First-principles data

DFT-r2SCAN run on Pd1 Ti3 Zn4 (space group Pmmn) finished: titanium 3d density of states at the Fermi energy per eV per titanium atom = 0.94, palladium 4d density of states at the Fermi energy per eV per palladium atom = 0.14, zinc 3d density of states at the Fermi energy per eV per zinc atom = 0.010
DFT-r2SCAN run on SrBa2As2 (space group P-3m1) finished: direction-averaged hole mass mh (harmonic mean) = 0.424 m_0, G_VRH = 12.80 GPa, modulus of elasticity (Hill average) = 34.01 GPa, elastic stiffness constant C11 = 53.09 GPa, elastic stiffness constant C12 = 30.65 GPa
DFT-r2SCAN run on B1 Ba2 Ga2 Ir2 (space group C2/m) finished: single-crystal elastic constant C44 = 27.0 GPa, single-crystal elastic constant C55 = 21.3 GPa, single-crystal elastic constant C66 = 20.8 GPa, single-crystal elastic constant C15 = -8.8 GPa, single-crystal elastic constant C25 = 0.0 GPa, single-crystal elastic constant C35 = -12.1 GPa
AM05 run on C38H40Cl6N6O2S2 (space group P-1), at 1 GPa finished: calculated direct band gap = 0.596 eV
DFT-r2SCAN run on K2Cu3InF12 (space group C2/m) finished: In 5p PDOS per atom integrated over occupied states = 0.5, EF-referenced center of mass of the occupied In 5p partial DOS = -4.91 eV, F 2p PDOS per atom integrated over occupied states = 5.7, EF-referenced center of mass of the occupied F 2p partial DOS = -4.19 eV
optB88-vdW run on Li2 Rb2 S4 Zr1 (space group P1) (remark: doubtful: it includes the strain energy of another functional's geometry) finished: total energy with respect to the C222 configuration with 100% unlike-atom pairs = 107.4 meV/atom
DFT-r2SCAN run on Y8IrAg2 (space group C2/m) finished: magnetisation μ0M = 0.036 T, spin polarization ratio at the Fermi level = 15 %
DFT-r2SCAN run on Al7 La2 Pd1 (space group P-4m2) finished: heat of formation = -0.56 eV per atom
DFT-r2SCAN run on La2 Mg4 Pd1 Ru1 (space group Amm2) finished: real dielectric function ε1(633 nm) = -3.4, ε2 at 633 nm = 18
DFT-r2SCAN run on TiTa2AgZnSn2Ge (space group P4/m) finished: crystallographic density Dx = 10.24 g/cc, decomposition energy (negative if stable) = 246 meV/atom, E_coh per atom = 4.43 eV per atom, density of states at the Fermi energy = 0.47 per eV per atom
HSE06 + spin-orbit coupling run on N3 W1 Y1 (space group Ama2), valence-band holes finished: Seebeck coefficient S at T = 300 K and doping concentration 1e+18 cm⁻³ = 675 uV/K, Seebeck coefficient S at T = 300 K and doping concentration 1e+19 cm⁻³ = 477 uV/K, Seebeck coefficient S at T = 300 K and doping concentration 1e+20 cm⁻³ = 284 uV/K, Seebeck coefficient S at T = 300 K and doping concentration 1e+21 cm⁻³ = 117 uV/K
HSEsol run on Na2 P2 Th1 (space group P-3m1) finished: elastic stiffness constant C33 = 63.65 GPa, elastic stiffness constant C44 = 31.97 GPa, νH = 0.232, polycrystalline P-wave velocity = 4.531 km s⁻¹, transverse acoustic velocity vT in polycrystalline form = 2.677 km s⁻¹, ΘD (elastic) = 306.1 K
DFT-r2SCAN run on ZrFeCoIn (space group F-43m) finished: calculated band-gap energy = 0.00 eV
r2SCAN with the gap of HSE06, with independent particles run on Hf1 Ir1 Pt1 Sb2 Sc1 (space group R3m) finished: k (film, λ = 365 nm) = 2.58, optical constant n of the film at a wavelength of 365 nm = 3.95
r2SCAN with HSE06 band edges run on O24 P6 Sr1 Zr4 (space group R-3), V_O defect, 18f site at (0.0, 0.18, 0.09), most favorable growth conditions for the defect finished: formation energy (charge +2, Fermi level at VBM) = -4.70 eV, formation energy (charge +1, Fermi level at VBM) = -0.97 eV, formation energy (charge 0, Fermi level at VBM) = 1.67 eV, formation energy (charge -1, Fermi level at VBM) = 7.32 eV, formation energy (charge -2, Fermi level at VBM) = 13.89 eV
r2SCAN+rVV10 run on GeBPO5 (space group P21/c) finished: crystallographic density Dx = 3.37 g/cc, decomposition energy (negative if stable) = 61 meV/atom, E_coh per atom = 5.70 eV per atom
r2SCAN+rVV10 shifted to the HSE06 gap run on C₆H₂₄N₄O₈ (space group P-1) finished: index of refraction at 30° to the a-axis for a wavelength of 589 nm = 1.54, refractive index at 589 nm at 20° to the c axis = 1.56, index of refraction at 589 nm along a principal axis tilted 13° from b = 1.58
r2SCAN+rVV10 run on Mn4Co5Ga (space group P4/mmm) finished: crystallographic density Dx = 8.46 g/cc, decomposition energy (negative if stable) = 56 meV/atom, E_coh per atom = 4.34 eV per atom, density of states at the Fermi energy = 0.62 per eV per atom
r2SCAN with HSE06 band edges run on O7 Sr2 V2 (space group C2/m), F_O defect, 4i site at (0.37, 0, 0.71) (remark: further charges may be stable) finished: ZPL position for hole capture by a center of charge 0 = 3.10 eV, relaxation energy for hole capture in charge state 0 = 1.07 eV, mean phonon energy of the q → q + 1 hole-capture transition with q = 0 = 85 meV, lower bound on the Huang–Rhys factor S for hole capture in charge state 0 = 12.6, peak emission energy Eem for hole capture at charge 0 (if radiative) = 2.03 eV
PET-MAD-S 1.6 (machine-learned potential) run on As2 Ba1 Zr1 (space group P6₃/mmc), biaxially strained by +0.5% in the (10-10) plane finished: ΔE vs. the undeformed cell = 0.614 meV/atom, mean biaxial stress (tension positive) = 0.698 GPa
HSE06+BSE run on delafossite YCuO₂ (space group R-3m) finished: binding energy Eb of the lowest-energy direct exciton = 0.939 eV, energy of the first bright exciton = 3.571 eV, index of refraction n at a wavelength of 589 nm accounting for electron-hole attraction = 2.351
r2SCAN+rVV10 run on amorphous Al₂O₃–La₂O₃–Y₂O₃ (64 mol% Al₂O₃, 18 mol% La₂O₃, 18 mol% Y₂O₃) (remark: a learned potential made the glass) finished: 300 K min. thermal conductivity (Cahill-Pohl) = 1.1 W/m-K, high-temperature limit of the Cahill-Pohl minimum thermal conductivity = 1.3 W/m-K, longitudinal acoustic (LA) sound velocity vLA = 6.22 km s⁻¹, shear wave velocity = 3.30 km s⁻¹
DFT-r2SCAN run on Fr2NaGa3F12 (space group R-3m) finished: average Bader volume of Fr = 41.0 Å^3, average Bader volume of Na = 7.9 Å^3, average Bader volume of Ga = 6.4 Å^3, average Bader volume of F = 14.8 Å^3
DFT-r2SCAN run on Ir2 Sr2 Zn1 (space group Immm) finished: product of resistivity and electron mean free path along the least favourable axis = 45.9 ×10⁻¹⁶ Ω m², spin polarisation of the current = -14 %